wurtzite GaN [P63mc] | r2SCAN, of the electrons alone, at long wavelengths | birefringence δ: 0.031 | index of refraction: 2.324 [measured: refractive index = 2.4 (wurtzite, at 555 nm, 300 K)]
trigonal potassium vanadium oxide K₃V₃O₈ [P-3m1] | HSE06, on the structure from r2SCAN+U, of the electrons alone, at long wavelengths | birefringence δ: 0.075 | index of refraction: 1.892
MoBO3 [R-3c] | HSE06, on the structure from r2SCAN+U, of the electrons alone, at long wavelengths | birefringence δ: 0.091 | index of refraction: 2.031